Crystal; Space group; Method; Result
Fe7Ru3PdNi3; P4mm; PET-OMat-S (machine-learned potential); "unit cell volume 170.8 Å³; number of formula units Z 1"
cesium osmium bromide (CsOsBr6); R-3m; r²SCAN; "unit-cell volume (hexagonal axes) 895.3 Å³; number of formula units Z 3; volume per atom 37.30 Å³"
silver chromium sulfide (AgCrS2); R3m; GGA-PBE; "volume of the unit cell (hexagonal axes) 221.1 Å³; number of atoms in the cell 12"
strontium tantalum fluoride (SrTa2F12); P2/m; r2SCAN+rVV10; "conventional cell volume 248.6 Å³; number of formula units Z 1"
intermetallic TiCd2; P6/mmm; GGA-PBEsol; "unit-cell volume 56.67 Å³; number of formula units Z 1; volume per atom 18.89 Å³"
Cs3RbSe2; P-4m2; r²SCAN; "volume of the unit cell 291.6 Å³; number of formula units Z 1"
CsCdVF6; Imma; PBE+U; "volume of the conventional unit cell 666.4 Å³; number of atoms in the cell 36"
La16Pd31B32C16Sb; I-42m; r²SCAN; conventional cell volume (192 atoms) 2600 Å³
TiSiO4; F-43m; AM05; "cell volume 497.0 Å³; number of atoms in the cell 24"
cobalt palladium silicide (CoPd5Si3); I-4m2; HSE; cell volume (18 atoms) 261.7 Å³
gallium selenide (Ga3Se4); P2/c; r2SCAN+rVV10; "conventional cell volume 710.1 Å³; number of atoms in the cell 28; volume per atom 25.36 Å³"
InCr2Fe3O9; Cmcm; PBE+U; cell volume V (Z = 4) 679.2 Å³
intermetallic Ti6TaCo5; Immm; GGA-PBEsol; "cell volume V 319.1 Å³; number of atoms in the cell 24; volume per atom 13.29 Å³"
Sc2Co12Ge7; P-6; r²SCAN; "unit cell volume (Z = 1) 273.2 Å³; volume per atom 13.01 Å³"
calcium rhodium phosphide (Ca2Rh3P3); Pmmn; r²SCAN; "volume of the conventional unit cell 267.7 Å³; number of formula units Z 2"
Ho4PS3; I4/mmm; r²SCAN; "conventional cell volume 335.0 Å³; number of atoms in the cell 16"
titanium manganese telluride (Ti6MnTe2); P-62m; r²SCAN; "unit cell volume 158.8 Å³; number of formula units Z 1"
barium zirconium sulfide (BaZrS3); P6_3/mmc; GGA-PBE; cell volume (Z = 2) 259.0 Å³
cubic perovskite RuSrO3; -; GGA-PBEsol; "unit cell volume 59.62 Å³; number of formula units Z 1; volume per atom 11.92 Å³"
Ag2GeSeS2; Cmc21; r2SCAN+rVV10; conventional cell volume (24 atoms) 554.4 Å³
lanthanum scandium arsenide (La3ScAs4); C2/m; r2SCAN+rVV10; volume of the conventional unit cell (Z = 2) 433.6 Å³
intermetallic Ca5Mg4Y; P4/mmm; r²SCAN; "unit cell volume 327.1 Å³; number of atoms in the cell 10"
Au5Cu4; I4/mmm; GGA-PBEsol; "unit cell volume 263.0 Å³; number of atoms in the cell 18"
intermetallic TiV3Pd8; C2/m; r²SCAN; "unit cell volume 344.4 Å³; number of atoms in the cell 24"
cadmium zinc mercury telluride (Cd2ZnHgTe4); Pmm2; MACE-MPA-0 (machine-learned potential); cell volume (8 atoms) 279.7 Å³
Ba2Sc2O7C; P-3m1; r²SCAN; "unit cell volume (24 atoms) 354.5 Å³; volume per atom 14.77 Å³"
HfZrO4; Cmmm; GGA-PBEsol; unit-cell volume (12 atoms) 151.1 Å³
Ga2Al2In3P2As5; Cm; PET-OMat-S (machine-learned potential); "cell volume 705.3 Å³; number of formula units Z 2"
scandium copper arsenide (ScCu3As2); P-3m1; r²SCAN; cell volume V (6 atoms) 90.96 Å³
niobium vanadium oxide (NbVO4); Cmcm; GGA-PBEsol; "unit-cell volume 301.5 Å³; number of atoms in the cell 24"
NaCu3As2; C2/m; r2SCAN+rVV10; conventional cell volume (Z = 4) 393.1 Å³
ZrHfGe2Sb2; Imma; r²SCAN; "volume of the conventional unit cell 502.7 Å³; number of formula units Z 4"